DFT results

CaNbO6V [P-31c, #163] by r²SCAN => atomic volume 12.5 Å3/atom
Ca2HgTe4Zn [I-42m, #121] by r²SCAN => atomic volume 37.8 Å3/atom
HfLi2Zn3 [P4/mmm, #123] by PET-OMAD-S (machine-learned potential) => atomic volume 15.0 Å3/atom
AgAu3Cu [C2/m, #12] by r²SCAN => atomic volume 16.6 Å3/atom
AgAu3 [Pmm2, #25] by PBEsol => atomic volume 16.9 Å3/atom
Ba2H2Se [I4/mmm, #139] by PET-MAD-S 1.6+D3(BJ) (machine-learned potential) => atomic volume 23.7 Å3/atom
RbGaIn2Cl6 [R3] by HSE06 => atomic volume 31.9 Å3/atom
As4Ga4HgS [Cm, #8] by r²SCAN => atomic volume 23.3 Å3/atom
Br4Cu2LiRb [I222, #23] by PET-OMAD-S (machine-learned potential) => atomic volume 28.4 Å3/atom
Ga2O9Sn3 [R-3c, #167], without spin polarization by r²SCAN+rVV10 => atomic volume 11.0 Å3/atom
DyO4Pa [I41/amd, #141] by r²SCAN => atomic volume 12.8 Å3/atom
HfInLiS4 [P4122, #91] by r²SCAN+rVV10 => atomic volume 21.4 Å3/atom